Simulation summary

Crystal & Space group & Theory & Theoretical lowest direct band-gap energy E_dir [eV] \\
\hline
barium yttrium fluoride BaYF5 & P4/mmm, No. 123 & evGW0@r2SCAN & 10.55 \\